Calculated properties

Calculations on C15H24N2O4 (P1, No. 1) with r²SCAN+rVV10 yield a carbon 2p occupation number per atom of 2.8, a carbon 2p band centre (filled states only, valence band top at zero) of -4.37 eV, a hydrogen 1s occupation number per atom of 0.6, a hydrogen 1s band centre (filled states only, valence band top at zero) of -5.17 eV, an oxygen 2p occupation number per atom of 4.7 and an oxygen 2p band centre (filled states only, valence band top at zero) of -2.60 eV.